First-principles data

According to r2SCAN, Sc3RhGa5 [Amm2] has a shear modulus G of 61.5 GPa, a Young modulus of 153 GPa, a Poisson's ratio of 0.25, a D<sub>calc</sub> of 6.22 g cm⁻³, a bulk modulus −V(∂P/∂V) of 101 GPa and an elastic anisotropy index Aᵁ of 0.06.
According to LDA, NiRu3Al4 [P4/mmm] has a shear modulus G of 111 GPa and a Young modulus of 286 GPa.
At the r2SCAN+rVV10 level, trigonal Bi<sub>4</sub>InSe<sub>7</sub> [P-3m1] shows a shear modulus G of 13.9 GPa, a Poisson's ratio of 0.31, a D<sub>calc</sub> of 7.34 g cm⁻³, a bulk modulus −V(∂P/∂V) of 32.3 GPa and a Pugh ratio (K/G) of 2.37.
According to r2SCAN+rVV10, rhombohedral RbNdS<sub>2</sub> [R-3m] has a shear modulus G of 27.4 GPa, a Young modulus of 68.3 GPa, a Poisson's ratio of 0.25, a D<sub>calc</sub> of 4.20 g cm⁻³, a bulk modulus −V(∂P/∂V) of 44.9 GPa and an elastic anisotropy index Aᵁ of 0.62.
At the r2SCAN level, LaAg4Au [F-43m] shows a shear modulus G of 22.9 GPa, a Young modulus of 63.5 GPa, a Poisson's ratio of 0.39, a D<sub>calc</sub> of 10.5 g cm⁻³, a bulk modulus −V(∂P/∂V) of 93.4 GPa and an elastic anisotropy index Aᵁ of 0.00.
At the r2SCAN level, rhombohedral Co<sub>3</sub>Ge<sub>2</sub> [R-3m] shows a shear modulus G of 83.2 GPa, a Young modulus of 211 GPa, a Poisson's ratio of 0.27, a D<sub>calc</sub> of 8.24 g cm⁻³, a bulk modulus −V(∂P/∂V) of 151 GPa and an elastic anisotropy index Aᵁ of 0.16.
At the r2SCAN level, monoclinic CaSn(PO<sub>4</sub>)<sub>2</sub> [C2/m] shows a shear modulus G of 52.9 GPa, a Young modulus of 129 GPa, a Poisson's ratio of 0.22, a D<sub>calc</sub> of 3.83 g cm⁻³, a bulk modulus −V(∂P/∂V) of 67.9 GPa and an elastic anisotropy index Aᵁ of 0.86.
At the r2SCAN level, tetragonal La<sub>2</sub>Cu<sub>4</sub>Ga<sub>3</sub>Al [P-4m2] shows a shear modulus G of 39.7 GPa, a Young modulus of 104 GPa, a Poisson's ratio of 0.31, a D<sub>calc</sub> of 6.94 g cm⁻³, a bulk modulus −V(∂P/∂V) of 92.6 GPa and an elastic anisotropy index Aᵁ of 0.56.
At the r2SCAN level, PuSi2 [I41/amd] shows a shear modulus G of 60.0 GPa, a Young modulus of 149 GPa, a Poisson's ratio of 0.24, a D<sub>calc</sub> of 8.79 g cm⁻³, a bulk modulus −V(∂P/∂V) of 96.5 GPa and an elastic anisotropy index Aᵁ of 0.23. Experimentally, it has a density of 9.12 g/cm³ (α, tetragonal, theoretical density).
According to r2SCAN, monoclinic GaAlO3 [C2/m] has a shear modulus G of 96 GPa and a Young modulus of 246 GPa.
At the r2SCAN level, NdPdSb [P63/mmc] shows a shear modulus G of 35.5 GPa, a Young modulus of 94.1 GPa, a Poisson's ratio of 0.33, a D<sub>calc</sub> of 8.44 g cm⁻³, a bulk modulus −V(∂P/∂V) of 84.9 GPa and an elastic anisotropy index Aᵁ of 0.27.
At the r2SCAN level, tetragonal Zn<sub>2</sub>SnS<sub>4</sub> [I-42m] shows a shear modulus G of 25 GPa and a Young modulus of 62 GPa.
According to r2SCAN, SrVSeO6 [P-31c] has a shear modulus G of 50.5 GPa, a Young modulus of 132 GPa, a Poisson's ratio of 0.31, a D<sub>calc</sub> of 4.52 g cm⁻³, a bulk modulus −V(∂P/∂V) of 102 GPa and an elastic anisotropy index Aᵁ of 1.7.
At the r2SCAN level, rock-salt RhH shows a shear modulus G of 90.6 GPa, a Young modulus of 242 GPa, a Poisson's ratio of 0.33, a D<sub>calc</sub> of 10.6 g cm⁻³, a bulk modulus −V(∂P/∂V) of 242 GPa and an elastic anisotropy index Aᵁ of 0.14.
According to r2SCAN, rhombohedral Ta<sub>2</sub>Nb<sub>3</sub>Mo<sub>2</sub> [R-3m] has a shear modulus G of 49 GPa and a Young modulus of 135 GPa.
At the r2SCAN level, orthorhombic Dy<sub>3</sub>Fe<sub>2</sub>Si<sub>3</sub> [Cmcm] shows a shear modulus G of 61.9 GPa.
According to r2SCAN, tetragonal Ti<sub>3</sub>Mo<sub>5</sub>C<sub>3</sub> [P4/mmm] has a shear modulus G of 123 GPa and a Young modulus of 317 GPa.
At the r2SCAN level, Co4Ni7Ir [P-1] shows a shear modulus G of 110 GPa, a Young modulus of 283 GPa, a Poisson's ratio of 0.29, a D<sub>calc</sub> of 10.6 g cm⁻³, a bulk modulus −V(∂P/∂V) of 228 GPa and an elastic anisotropy index Aᵁ of 1.1.
According to r2SCAN, monoclinic Sc<sub>6</sub>ZnAl<sub>3</sub> [P2<sub>1</sub>/m] has a shear modulus G of 39.3 GPa, a Young modulus of 100 GPa, a Poisson's ratio of 0.28, a D<sub>calc</sub> of 3.41 g cm⁻³, a bulk modulus −V(∂P/∂V) of 74.5 GPa and an elastic anisotropy index Aᵁ of 1.3.
According to r2SCAN, tetragonal Zn<sub>2</sub>SiS<sub>4</sub> [I-42m] has a shear modulus G of 29 GPa and a Young modulus of 73 GPa.
At the r2SCAN level, hexagonal Sc<sub>4</sub>InSnN<sub>2</sub> [P-6m2] shows a shear modulus G of 78.2 GPa, a Young modulus of 191 GPa, a Poisson's ratio of 0.22, a D<sub>calc</sub> of 5.38 g cm⁻³, a bulk modulus −V(∂P/∂V) of 113 GPa and an elastic anisotropy index Aᵁ of 0.03.
At the r2SCAN level, orthorhombic Sc<sub>3</sub>CSe [Cmcm] shows a shear modulus G of 66.6 GPa, a Young modulus of 163 GPa, a Poisson's ratio of 0.22, a D<sub>calc</sub> of 4.35 g cm⁻³, a bulk modulus −V(∂P/∂V) of 94.3 GPa and an elastic anisotropy index Aᵁ of 0.79.
At the r2SCAN level, Ta2Cu [I4/mcm] shows a shear modulus G of 99.6 GPa, a Young modulus of 258 GPa, a Poisson's ratio of 0.30, a D<sub>calc</sub> of 14.9 g cm⁻³, a bulk modulus −V(∂P/∂V) of 213 GPa and an elastic anisotropy index Aᵁ of 0.08.
At the r2SCAN+rVV10 level, orthorhombic BaHfTe<sub>3</sub> [Pnma] shows a shear modulus G of 22.3 GPa, a Young modulus of 56.2 GPa, a Poisson's ratio of 0.26, a D<sub>calc</sub> of 6.98 g cm⁻³, a bulk modulus −V(∂P/∂V) of 38.6 GPa and an elastic anisotropy index Aᵁ of 0.95.